First-principles data

Within rev-vdW-DF2, (C2N4Cl2)(Cl2) (space group P-1) is found to have a unit-cell volume (Z = 1) of 188.9 Å³.

Within r2SCAN, Co4PdGa5 (space group P4/mmm) is found to have a unit-cell volume (10 atoms) of 122.4 Å³.